DFT results

- ScMg2Sb (space group P4/mmm, no. 123): r²SCAN E_hull 148 meV atom⁻¹, cohesive energy 2.91 eV/atom, electronic density of states at the Fermi level N(EF) 0.52 per eV per atom, band value of the electronic specific heat coefficient 4.88 mJ/(mol K²), density ρ 4.12 g/cm3, DFT+SOC formation energy -0.411 eV/atom
- Ba2AgIn3 (space group Cm, no. 8): r²SCAN E_hull 32 meV atom⁻¹, cohesive energy 2.89 eV/atom, electronic density of states at the Fermi level N(EF) 0.62 per eV per atom, band value of the electronic specific heat coefficient 8.76 mJ/(mol K²), density ρ 6.34 g/cm3
- Sc2Pt2Ga3Sn (space group Cm, no. 8): r²SCAN E_hull 39 meV atom⁻¹, cohesive energy 4.78 eV/atom, electronic density of states at the Fermi level N(EF) 0.25 per eV per atom, band value of the electronic specific heat coefficient 4.72 mJ/(mol K²), density ρ 9.43 g/cm3, DFT+SOC formation energy -0.875 eV/atom
- NbMo (space group Cmmm): r²SCAN E_hull 49 meV atom⁻¹, cohesive energy 6.11 eV/atom, electronic density of states at the Fermi level N(EF) 0.59 per eV per atom, band value of the electronic specific heat coefficient 2.80 mJ/(mol K²), density ρ 9.41 g/cm3 [experiment: Nb0.5Mo0.5 (alloy, bcc, Im-3m): Sommerfeld coefficient = 2.01 mJ/(mol K²)]